| formula | space group | method | remark | result |
|---|---|---|---|---|
| B1 MnO | - | revTPSS | - | unit cell volume 85.36 Å³; number of formula units Z 4; volume per atom 10.67 Å³ |
| trigonal Hf2TaC3 | P-3m1 | DFT-r2SCAN | - | volume of the conventional unit cell 71.82 Å³; number of formula units Z 1 |
| orthorhombic ordered W0.25Mo0.75S2 | Pmm2 | GFN1-xTB (tight binding) | doubtful: it relaxed to a cell whose proportions differ from the given one's by over 8% | cell volume V (12 atoms) 210.9 Å³; volume per atom 17.58 Å³ |
| trigonal ordered Cd0.5Hg0.5S | P3m1 | HISS | - | volume of the unit cell 303.0 Å³; number of atoms in the cell 12 |
| hexagonal Rh4CuAl5 | P-6m2 | r2SCAN+SOC | - | unit cell volume 139.0 Å³; number of atoms in the cell 10 |
| monoclinic Sr5W5Si6 | Cm | DFT-PBEsol | - | unit cell volume 737.5 Å³; number of atoms in the cell 32 |
| face-centered cubic Ru | - | DFT-r2SCAN | - | cell volume 54.21 Å³; number of atoms in the cell 4 |
| monoclinic Ba2Ni5Ge4 | C2/m | DFT-r2SCAN | - | cell volume 421.7 Å³; number of formula units Z 2 |
| tetragonal Ti3ZnAl2 | P4/mmm | OFR2 | - | unit cell volume 93.16 Å³; number of atoms in the cell 6; volume per atom 15.53 Å³ |
| tetragonal LaMnRhGe2 | I-4m2 | DFT-r2SCAN | - | cell volume V 189.3 Å³; number of atoms in the cell 10 |
| monoclinic Ca5Sb2Te2 | C2/m | DFT-r2SCAN | - | volume of the conventional unit cell (Z = 2) 663.3 Å³; volume per atom 36.85 Å³ |
| tetragonal W2RhCo | P4/mmm | DFT-HSE06 | - | volume of the unit cell 54.39 Å³; number of atoms in the cell 4 |
| ZrTiGe2Se8 | Immm | MACE-MPA-0 (machine-learned potential) | - | unit cell volume 592.9 Å³; number of formula units Z 2; volume per atom 24.70 Å³ |
| monoclinic KHS | P21/m | PBEsol+D3 | doubtful: it relaxed to a cell whose proportions differ from the given one's by over 8% | cell volume V (Z = 2) 127.7 Å³ |
| Li8SnSiO8 | Amm2 | DFT-r2SCAN | - | volume of the unit cell 347.9 Å³; number of formula units Z 2; volume per atom 9.665 Å³ |
| CsZnScF6 | P312 | SevenNet-l3i5 (machine-learned potential) | - | unit cell volume (Z = 1) 176.0 Å³; volume per atom 19.55 Å³ |